Computed values

crystal  space group  theory  result
stannite Cu2HgSnTe4  -  r2SCAN  unit cell volume (Z = 2) 484.6 Å³
trigonal Hf7SnO (hafnium tin oxide)  P3m1  r2SCAN  unit cell volume 177.8 Å³; number of atoms in the cell 9
MgCdSe2  I-42d  PBEsol  unit cell volume 434.3 Å³; number of formula units Z 4
trigonal Mg2PI  P3m1  PBEsol  unit cell volume (4 atoms) 118.7 Å³
rhombohedral Ag14Sb12O37  R-3  r2SCAN  unit cell volume (hexagonal axes) 2531 Å³; number of formula units Z 3
hexagonal CrB3S6  P6_3/m  r2SCAN  unit cell volume (20 atoms) 394.2 Å³
monoclinic W3Se3S2Te  Cm  PET-OMat-S+D3(BJ) (machine-learned potential)  unit cell volume 359.6 Å³; number of atoms in the cell 18
LuB3O6  P63/mmc  HSE06  unit cell volume (Z = 2) 303.4 Å³; volume per atom 15.17 Å³
orthorhombic Ga(OH)F2  Pnma  r2SCAN  unit cell volume (20 atoms) 194.2 Å³
tetragonal Mn7Fe intermetallic  I4/mmm  PBEsol  unit cell volume (16 atoms) 168.5 Å³
trigonal arsenic trioxide (As2O3)  P-3m1  revTPSS  unit cell volume (Z = 1) 57.72 Å³
tetragonal BaSnO2S  P4/mmm  CHGNet 0.3.0 (machine-learned potential)  unit cell volume (Z = 1) 92.84 Å³
PtSnTe  Pca21  r2SCAN+rVV10  unit cell volume 276.7 Å³; number of atoms in the cell 12
monoclinic SrSnNbN3 (strontium tin niobium nitride)  P2_1/c  r2SCAN+rVV10  unit cell volume (24 atoms) 386.6 Å³
Ba2Rh  P63mc  r2SCAN+SOC  unit cell volume (Z = 2) 259.6 Å³
LaIrGe2Si  I4mm  r2SCAN  unit cell volume (10 atoms) 193.5 Å³
tetragonal LaBrCl  P4/nmm  r2SCAN+rVV10  unit cell volume (6 atoms) 160.9 Å³
LiZrNiIn  F-43m  HSE06  unit cell volume (Z = 4) 250.4 Å³
AuAlPt2F12  P-1  PET-MAD-S 1.6 (machine-learned potential)  unit cell volume 206.3 Å³; number of atoms in the cell 16; volume per atom 12.90 Å³
hexagonal TaFeB (tantalum iron boride)  P-62m  r2SCAN  unit cell volume (9 atoms) 98.73 Å³
monoclinic CrMnV2O8 (chromium manganese vanadium oxide)  C2/m  LDA  unit cell volume (24 atoms) 265.3 Å³
rhombohedral Mg7S2Se3Te2  R3m  r2SCAN  unit cell volume (hexagonal axes, 42 atoms) 1141 Å³
monoclinic Be2Si2As3P  C2  PBEsol  unit cell volume 292.4 Å³; number of atoms in the cell 16
CsCl-type LaHg  -  PET-OMAD-S (machine-learned potential)  unit cell volume 56.49 Å³; number of formula units Z 1
Ca4FeO5  R-3m  r2SCAN  unit cell volume (hexagonal axes) 771.0 Å³; number of atoms in the cell 60
C6H11NO  C2/c  r2SCAN+rVV10  unit cell volume (152 atoms) 1219 Å³
cubic LiSrIn3P4 (lithium strontium indium phosphide)  P-43m  PBEsol  unit cell volume (9 atoms) 232.5 Å³; volume per atom 25.83 Å³
orthorhombic VGe3O8  Immm  r2SCAN  unit cell volume 227.3 Å³; number of atoms in the cell 24
orthorhombic Tl2Zn3Se4 (thallium zinc selenide)  C222  r2SCAN+rVV10  unit cell volume (Z = 2) 443.7 Å³
CuAlI4  I-4  PBEsol  unit cell volume 427.2 Å³; number of formula units Z 2; volume per atom 35.60 Å³
rhombohedral Hf2NbCo9 intermetallic  R-3m  PBEsol  unit cell volume (hexagonal axes) 436.0 Å³; number of atoms in the cell 36
rock salt lithium chloride  -  B3LYP  unit cell volume (8 atoms) 138.7 Å³